Simulation summary

* LaBi2Cu2O4S2 (I4/mmm): r2SCAN+rVV10 first-neighbor distance r(Bi–O) 2.24 Å, first-neighbor distance r(Cu–S) 2.34 Å, first-neighbor distance r(La–O) 2.48 Å
* RuWCN (Pmn2_1, no. 31): HSEsol theoretical band gap Eg 0.00 eV
* BaCaSn3 (P4_2/mmc, no. 131): DFT (r2SCAN) Ba-5d N(EF) per eV per Ba atom 0.24, Ca-3d N(EF) per eV per Ca atom 0.25, Sn-5s N(EF) per eV per Sn atom 0.046, Sn-5p N(EF) per eV per Sn atom 0.33
* Sr2Ag2Sn (C2/c): DFT (r2SCAN) ρλ along the worst axis 129 ×10⁻¹⁶ Ω m²
* Rb2Ge2O3 (I2_13, no. 199): DFT (r2SCAN) energy above the ground-state hull 54 meV/atom, cohesion energy 4.11 eV per atom, ρ_calc 4.25 g/cc
* SiSeS (Cmmm, no. 65), aluminum incorporated on the silicon sublattice (Al_Si): DD-RSH-CAM (remark: further charges may be stable) (-/0) charge transition level above the VBM 1.12 eV, (-/0) charge transition level below the CBM 2.68 eV
* Li3ScRh2O6 (C2/m): DFT (r2SCAN) C11 196 GPa, C12 88.8 GPa, C13 90.1 GPa, C22 302 GPa, C23 54.6 GPa, C33 190 GPa
* MgRhAuZn (Pmmm, no. 47): DFT (r2SCAN) principal EFG component Vzz at the Zn site 3.37 ×10²¹ V/m², zinc electric field gradient (EFG) asymmetry parameter 0.41, absolute value of the nuclear quadrupole coupling constant of zinc 9.95 MHz, highest zero-field quadrupole resonance frequency of the Zn nuclei 2.89 MHz
* cubic ZnSe2 (100) covered by cubic GaN (100): r2SCAN+rVV10 work of separation 2.69 J/m², shortest interatomic distance across the interface 1.99 Å, interfacial dipole energy 1.28 eV
* γ-Sr2GeSe4 (010) covered by hexagonal NdGa2 (0001), coincidence cell 2: r2SCAN+rVV10 (remark: this method failed a lab check: work of separation) work of separation 0.633 J/m²
* Pd2CoIn (I4/mmm, no. 139): DFT (PBEsol) magnetization M 0.00 Bohr magnetons per atom
* Hg2Zn5S6Se (P1), neutral Zn vacancy (site 3 of 5), 28-atom cell, from the pure elements: PET-OMat-S (machine-learned potential) formation energy 3.66 eV
* C7H14O2Cl2 (P1, no. 1): r2SCAN+rVV10 theoretical band gap Eg 5.32 eV
* CsCl-type calcium oxide, conduction-band electrons: r2SCAN+SOC thermopower at 900 K for a doping level of 1e+18 cm⁻³ -679 μV/K, thermopower at 900 K for a doping level of 1e+19 cm⁻³ -481 μV/K, thermopower at 900 K for a doping level of 1e+20 cm⁻³ -287 μV/K, thermopower at 900 K for a doping level of 1e+21 cm⁻³ -117 μV/K
* Cs3FeS3 (Cmce, no. 64): r2SCAN+rVV10 band gap pressure coefficient -15.7 meV/GPa, theoretical derivative of the band gap with respect to ln V 0.32 eV, theoretical hydrostatic deformation potential of the lowest direct gap (dE/d ln V) 0.32 eV, logarithmic volume derivative of the magnetic moment 0.11, incompressibility K 20.7 GPa
* AgBi2O3F (P21/m): r2SCAN+rVV10 band gap pressure coefficient -42.6 meV/GPa, theoretical derivative of the band gap with respect to ln V 2.52 eV, theoretical hydrostatic deformation potential of the lowest direct gap (dE/d ln V) 2.47 eV, incompressibility K 59.3 GPa